When Fe2IrSi (iron iridium silicide) in #216 is calculated with DFT-r2SCAN, the magnetic moment is 5.14 μB/formula unit.

We ran DFT-r2SCAN on RbAg3Nb4O12 (rubidium silver niobium oxide) in #12 and found that its magnetic moment is 0.00 μB per formula unit.

We ran r2SCAN+U+rVV10 on HMnO2 in #36 and found that its M_tot per f.u. is 0.00 μ_B.

When AsCl2Fe4P in #99 is calculated with PBE+D3(BJ) (remark: another spin order may be lower), the net moment is 8.91 μB/formula unit.